Simulation summary

| formula | space group | theory | result |
|---|---|---|---|
| Sn6H12N3OP | R3m | MACE-MPA-0+D3(BJ) (machine-learned potential) | volume of the unit cell (hexagonal axes) 1139 Å³; number of atoms in the cell 69 |
| PbO2 | P2/m | DFT (r2SCAN) | volume of the unit cell 402.0 Å³; number of atoms in the cell 27 |
| Zr6NiInGa | P-6, hexagonal | DFT (r2SCAN) | volume of the unit cell (Z = 1) 187.0 Å³; volume per atom 20.78 Å³ |
| Nb2TiC3 | Immm | hybrid DFT (HSE06) | volume of the unit cell (Z = 2) 128.3 Å³; volume per atom 10.70 Å³ |
| CaMn2Sb2 | P-3m1, trigonal | DFT (PBE) | volume of the unit cell (Z = 1) 128.5 Å³ |
| SbGa2AlN4 | P-42m, tetragonal | PET-OMat-S (machine-learned potential) | volume of the unit cell 105.6 Å³; number of atoms in the cell 8 |
| Nb8Ni2SiSb | P422 | PET-OMat-S (machine-learned potential) | volume of the unit cell (12 atoms) 205.5 Å³ |
| La2MgAg3In4 | P-4m2, tetragonal | DFT (r2SCAN) | volume of the unit cell (10 atoms) 248.5 Å³ |
| VRh3 | Pm-3m, cubic | DFT (r2SCAN) | volume of the unit cell (4 atoms) 53.76 Å³ |
| wurtzite BeO | - | r2SCAN+rVV10 | volume of the unit cell 27.28 Å³; number of formula units Z 2 |
| Li6ScAl2 | P-3m1, trigonal | DFT (r2SCAN) | volume of the unit cell (Z = 1) 154.3 Å³ |
| ordered Ta0.8Nb0.2W | P4/mmm, tetragonal | DFT (PBEsol) | volume of the unit cell (10 atoms) 164.9 Å³; volume per atom 16.49 Å³ |
| GaRuO4 | Cmmm | DFT (r2SCAN) | volume of the unit cell (Z = 2) 125.2 Å³; volume per atom 10.43 Å³ |
| pyrite-type PtN2 | - | DFT-LDA | volume of the unit cell (Z = 4) 107.2 Å³; volume per atom 8.934 Å³ |
| CrAlC | R-3m, rhombohedral | vdW-DF-cx | volume of the unit cell (hexagonal axes) 187.0 Å³; number of formula units Z 6; volume per atom 10.39 Å³ |
| Ca2Pd3Ga | R-3m, rhombohedral | SCAN+rVV10 | volume of the unit cell (hexagonal axes, 18 atoms) 330.2 Å³; volume per atom 18.34 Å³ |
| HfPdGe | F-43m | DFT (r2SCAN) | volume of the unit cell (Z = 4) 226.9 Å³ |
| CoAlSi | P21/m | DFT (r2SCAN) | volume of the unit cell 80.36 Å³; number of atoms in the cell 6 |
| CeCu6O8Cl | Fm-3m, cubic | DFT (r2SCAN) | volume of the unit cell (64 atoms) 794.9 Å³ |
| low quartz (SiO2) | - | MACE-MPA-0 (machine-learned potential) | volume of the unit cell 120.4 Å³; number of atoms in the cell 9 |
| Ti2Ge | I4/mcm, tetragonal | DFT (PBEsol) | volume of the unit cell (12 atoms) 189.4 Å³ |
| NbWS3Se | P3m1 | DFT-LDA | volume of the unit cell (Z = 1) 109.0 Å³ |
| GaBNAs | P-6m2, hexagonal | rev-vdW-DF2 | volume of the unit cell (Z = 1) 65.02 Å³ |
| SrAu2In2 | Pnma, orthorhombic | DFT (r2SCAN) | volume of the unit cell (20 atoms) 496.0 Å³ |